DFT results

| Compound | Space group | System | Functional | Remark | Result |
|---|---|---|---|---|---|
| Sr7ZrB6O18 | #148 | N_O, Wyckoff position 18f (0.04, 0.16, 0.38) | r2SCAN with HSE06 band edges | - | photoluminescence linewidth at room temperature for recombination of a conduction-band electron with the defect in charge state 0 0.77 eV |
| CrMn2ZnN | P4/mmm | - | DFT-r2SCAN | - | magnitude of the Mn quadrupole coupling constant 49.6 MHz; Mn NQR frequency ν_NQR (highest line) 14.6 MHz; EFG Vzz (Zn) 2.34 ×10²¹ V/m²; ηQ(Zn) 0.00; magnitude of the Zn quadrupole coupling constant 6.91 MHz; Zn NQR frequency ν_NQR (highest line) 2.07 MHz |
| TiMo3Se2Te6 | P3m1 | neutral Te vacancy (site 3 of 6), 36-atom cell | r2SCAN+rVV10 | - | electronic DOS in a window of about ±0.4 eV centered on the Fermi energy 0.327 states/eV per atom |
| Y4SiCBi | #63 | - | DFT-r2SCAN | - | interband ε2 averaged over 800–2500 nm 16 |
| samarium titanium antimonide (Sm3TiSb5) | #193 | - | r2SCAN+rVV10 | - | optical dielectric constant (real part, 633 nm) 5.4; imaginary part of the dielectric function at 633 nm 23 |
| lutetium tin oxide (Lu2SnO4) | #71 | - | r2SCAN+rVV10 | - | ΔHf -3.0 eV per atom |
| CdI2-type RhTe2 | - | - | r2SCAN, for the best-conducting or the mean polarisation | above a zero of ε1 at 5.43 eV that is too damped to count | lowest plasmon energy ħω_p (highest-conductivity or averaged polarization) 18.95 eV |
| calcium ruthenium oxide (CaRuO4) | #60 | 99Ru Mössbauer parameters | DFT-r2SCAN | - | chemical isomer shift of Ru relative to ruthenium metal 0.36 mm/s; nuclear quadrupole coupling constant of ruthenium 0.64 mm/s; EFG Vzz (Ru) 8.24 ×10²¹ V/m²; ηQ(Ru) 0.48 |
| intermetallic LaZn2Ga5 | #71 | - | DFT-r2SCAN | - | average atomic basin volume of lanthanum from Bader analysis 24.0 Å3; average atomic basin volume of zinc from Bader analysis 16.6 Å3; average atomic basin volume of gallium from Bader analysis 19.0 Å3 |
| monoclinic ZrO2 | - | nearest-neighbor Ca_Zr–La_Zr pair | DFT-HSE06 | the host may rearrange around Ca_Zr–La_Zr(0) | metastable E(+/0) - E_VBM 0.31 eV; metastable E_CBM - E(+/0) 4.89 eV |
| manganese iridium bromide (MnIrBr6) | #5 | - | DFT-r2SCAN | - | mass per unit volume 5.35 g cm⁻³; energy above the lowest-energy combination of other phases 4 meV per atom; cohesive energy 2.97 eV per atom |
| radium titanium sulfide (Ra3Ti2S7) | #139 | - | r2SCAN+rVV10 | - | conduction-band effective mass parallel to the ab plane 0.17 m0 |
| YB12 | Fm-3m | - | DFT-r2SCAN | - | volume-normalised absorption cross-section of a small spherical particle in water over 400–700 nm 11 μm²/μm³; volume-normalised absorption cross-section of a small spherical particle in water over 700–1350 nm 17 μm²/μm³ |
| GaIn3Se2S2 | #160 | ε_[11-20] = +1.5%, uniaxial | HSE06+D3(BJ) | without LO-TO splitting | highest Γ-point phonon frequency 298 cm^-1 |
| strontium lithium germanide (SrLi4Ge3) | #123 | - | DFT-PBEsol | - | lowest zone-center optical phonon frequency (negative if imaginary) 82.52 cm^-1 |
| CdIn | I41md | - | DFT-r2SCAN | - | shear modulus G 9 GPa; Young modulus 26 GPa |
| francium ruthenium hydride (Fr3RuH7) | #42 | - | r2SCAN shifted to the HSE06 gap | - | refractive index in the long-wavelength limit 1.91; electronic contribution to the dielectric constant 3.67; real refractive index (589 nm) 1.97; zero-frequency electronic birefringence Δn(0) 0.028; birefringence Δn at 589 nm 0.041; Abbe value 23 |
| barium strontium zinc sulfide (BaSrZnS3) | #62 | at 300 kelvin | r2SCAN+rVV10 | - | frequency at 50% cumulative lattice thermal conductivity for 100 nm grains 58 cm^-1; frequency at 90% cumulative lattice thermal conductivity for 100 nm grains 130 cm^-1 |
| ZnAgGaTe3 | Cm | - | WC | doubtful: the gap is so narrow that the bands may be crossed or inverted | calculated minimum direct band gap 0.017 eV |
| Ba2SbAs2 | #127 | - | r2SCAN+rVV10 | - | interband ε2 at 0.5 eV 20; interband ε2 at 0.75 eV 21; interband ε2 at 1 eV 29; interband ε2 at 1.25 eV 18; interband ε2 at 1.5 eV 15; interband ε2 at 2 eV 11 |
| Al3RhNiCoZr3 | #174 | - | DFT-r2SCAN | - | saturation magnetic polarisation Js 0.050 T; electron spin polarisation at εF 12 % |
| Cu2CoMn3P6O24 | #1 | - | r2SCAN+U | - | number of 3p electrons per phosphorus atom in filled states 1.0; phosphorus 3p band centre (filled states only, valence band top at zero) -5.97 eV; number of 2p electrons per oxygen atom in filled states 5.0; oxygen 2p band centre (filled states only, valence band top at zero) -3.81 eV |
| dry ice (CO2) | - | - | r2SCAN+rVV10 | - | elastic tensor component C11 18.9 GPa; elastic tensor component C12 9.6 GPa; elastic tensor component C44 7.5 GPa |
| alpha-quartz SiO2 | P3221 | Pb on Si's site | r2SCAN with HSE06 band edges | - | emission FWHM at room temperature for hole capture in charge state -1 0.78 eV |
| titanium tin oxide (TiSnO4) | #141 | - | HSE06+BSE | - | Eb (lowest direct exciton) 0.743 eV; refractive index n at 589 nm with electron-hole interaction 2.172 |
| BaCrP2O8 | #147 | - | r2SCAN+U | - | ⟨q_Bader⟩(Ba) 1.71 e; ⟨q_Bader⟩(Cr) 2.20 e; ⟨q_Bader⟩(P) 3.88 e; ⟨q_Bader⟩(O) -1.46 e |
| intermetallic MnPd6Cu | #225 | - | DFT-r2SCAN | - | Drude plasma frequency 5.52 eV; RMS Fermi velocity 4.14 ×10⁵ m/s; ρ·λ 8.10 ×10⁻¹⁶ Ω m² |
| intermetallic ScZr2Ga6 | #191 | - | AM05 | - | electronic DOS in a window of about ±0.2 eV centered on the Fermi energy 0.363 states/eV per atom |
| gallium telluride (GaTe) | #166 | p-type transport | HSE06+SOC | - | Seebeck coefficient at 600 K and a carrier concentration of 1e+18 cm⁻³ 438 uV/K; Seebeck coefficient at 600 K and a carrier concentration of 1e+19 cm⁻³ 248 uV/K; Seebeck coefficient at 600 K and a carrier concentration of 1e+20 cm⁻³ 97 uV/K |
| intermetallic La2Pd4In3 | #64 | - | DFT-r2SCAN | - | Drude plasma frequency 2.86 eV; RMS Fermi velocity 3.24 ×10⁵ m/s; ρ·λ 21.3 ×10⁻¹⁶ Ω m²; plasma frequency along the direction where it is lowest 2.61 eV; largest principal plasma frequency 3.15 eV; electrical resistivity times electron mean free path (ρ·λ) for transport along the best axis 18.0 ×10⁻¹⁶ Ω m² |
| GaAg2BO4 | #82 | - | AFQMC on the volume (with the RPA's size correction and r2SCAN's curve) | - | auxiliary-field QMC bulk modulus B 157.4 GPa; volume from auxiliary-field quantum Monte Carlo 11.20 Å³/atom |
| Y2C3Te | #12 | - | r2SCAN+rVV10 | - | ΔHf -0.6 eV per atom |